According to HSE12s, VCrB2 (Amm2) (at 2.5 GPa) has an average DOS within approximately ±0.2 eV of the Fermi level of 0.318 states/eV per atom and a mean Fermi velocity ⟨vF⟩ of 5.120 10⁵ m/s. At the r²SCAN level, MgGaAl2 (P4/mmm) shows an abs(CQ) for Ga of 6.69 MHz, a max. NQR freq. (Ga) of 3.34 MHz, a principal component of the electric field gradient at the aluminum site of -0.79 ×10²¹ V/m², a η of the EFG at Al of 0.10, an abs(CQ) for Al of 2.80 MHz and a max. NQR freq. (Al) of 0.839 MHz. At the r²SCAN level, tetragonal BiU3N4 (P4/mmm) shows a free-carrier plasma frequency of 0.89 eV, a vF,rms of 1.37 ×10⁵ m/s, a λ × ρ0 of 95.3 ×10⁻¹⁶ Ω m², a lowest free-carrier plasma energy of 0.47 eV, a maximum plasma frequency of 1.03 eV and a product of resistivity and electron mean free path along the most favourable axis of 71.4 ×10⁻¹⁶ Ω m². At the HSE06 level, a defect pair of H at an interstitial site and a P atom occupying a Te lattice site in sphalerite zinc telluride shows a metastable (-1/-2) defect level above the top of the valence band of 1.25 eV and a metastable (-1/-2) defect level below the bottom of the conduction band of 0.99 eV. At the r2SCAN+rVV10 level, LiPb(11-20) (R-3m)/W(100) (Im-3m), coincidence cell 4 shows an interface separation energy of 2.83 J/m2, a minimum distance across the interface d_min of 2.80 Å and a contact potential across the interface of -0.567 eV. According to r²SCAN, tetragonal AuSn3 (I-42m) has a mean Bader charge on gold atoms of -0.95 e and a mean Bader charge on tin atoms of 0.32 e. According to r²SCAN, orthorhombic Y2Co2In (Immm) has a L* (CIELAB colour) of 77, a CIE a* of 1, a colour coordinate b* of -1 and a CIELAB chroma C* of 2. According to r²SCAN, rhombohedral CoGaV3Se8 (R3m) has a Co RMS displacement per axis at 298 K of 0.091 Å, a Ga RMS displacement per axis at 298 K of 0.085 Å, a V RMS displacement per axis at 298 K of 0.082 Å and a Se RMS displacement per axis at 298 K of 0.086 Å. At the r2SCAN and r2SCAN+rVV10 level, cubic Cs3BiO3 (P213) (remark: signs depend on the cell's orientation) shows an EO coefficient r41 of -0.23 pm/V. According to r2SCAN with HSE06 band edges, a Cl atom occupying an O lattice site in monoclinic indium disilicate (C2/m) (growth environment most conducive to this defect, lattice site 2c (0, 0, 0.5)) (remark: further charges may be stable) has a formation energy at the VBM for charge state 0 of 3.85 eV. At the r2SCAN, of the electrons alone, at long wavelengths level, hexagonal lutetium phosphate (P6222) shows an optical anisotropy Δn of 0.082 and a refraction index of 1.676. When LuPO4 (I41/amd) is measured, the refractive index is 1.855 (at 589 nm, along c). At the r²SCAN level, AlGeP (P3m1) shows a ΔEf of -0.44 eV atom⁻¹. According to r2SCAN+rVV10, rhombohedral RbNaSr2Br6 (R3) has an E above hull of 72 meV per atom, an energy of cohesion of 3.64 eV atom⁻¹ and a crystallographic density Dx of 3.46 g cm⁻³. According to r²SCAN, CsTlGeO4 (P21/m) has an E above hull of 50 meV per atom, an energy of cohesion of 4.03 eV atom⁻¹, a crystallographic density Dx of 6.14 g cm⁻³ and an energy of formation including the spin-orbit interaction of -1.446 eV atom⁻¹. According to PBEsol+SOC, rutile vanadium dioxide (moments alternating up-down-up-down) (remark: doubtful) has a maximum atom-resolved spin moment of 0.002 Bohr magnetons. At the r²SCAN level, a neutral Nb vacancy (site 1 of 3) in Hf2TaNb3N6 (P3m1) (48-atom cell) shows an average DOS within approximately ±0.4 eV of the Fermi level of 0.273 states/eV per atom. According to r2SCAN+rVV10, ScNi2(100) (Fd-3m)/InBr(010) (Cmcm) (remark: this method failed a lab check: work of separation) has an interface separation energy of 1.76 J/m2. According to r²SCAN, BeHgZnS3 (Imm2) (+0.75% biaxial strain in the (100) plane) has an elastic strain energy of 0.996 meV per atom and an average in-plane normal stress (+ tensile, − compressive) of 1.083 GPa. According to r2SCAN+SOC, conduction electrons in hydroxylborite (Mg3(BO3)(OH)3) has a highest power factor normalised by the relaxation time at 300 K of 3.4 ×10¹⁰ W/(m K² s), a highest power factor normalised by the relaxation time at 600 K of 8.1 ×10¹⁰ W/(m K² s) and a highest power factor normalised by the relaxation time at 900 K of 12 ×10¹⁰ W/(m K² s). At the r²SCAN level, tetragonal Cu2CoSiS4 (I-42m) shows a ΘCW of -102 K. According to PBE0, a native O interstitial in ordered Hf0.5Zr0.5O2 (Pc) (ordered alloy) (remark: the host may rearrange around O_i(+2)) has a (+2/0) defect level above the top of the valence band of 1.33 eV. According to r²SCAN, CaNiSn3 (I4mm) has a C11 of 92.5 GPa, a C12 of 54.3 GPa, a C13 of 52.6 GPa, a C33 of 99.6 GPa, a C44 of 15.2 GPa and a C66 of 28.3 GPa. According to r²SCAN, a (110) slab of antiperovskite Sc3InN (Pm-3m) (ScInN-terminated, with 2 Sc beneath and, on the other side, terminated by 2 Sc, with ScInN beneath) has an average surface energy of 1.96 J/m2 and a mean direction-averaged surface stress (tensile positive) of 1.2 N/m. According to r2SCAN+rVV10, CsCuZrTe2S (Cmcm) has a 5s-projected electron count per Te site in the occupied bands of 1.8, a Te 5s-band center vs. VBM (occupied states) of -11.38 eV, a 5p-projected electron count per Te site in the occupied bands of 4.7, a Te 5p-band center vs. VBM (occupied states) of -2.76 eV, a 3p-projected electron count per S site in the occupied bands of 4.9 and a S 3p-band center vs. VBM (occupied states) of -3.84 eV.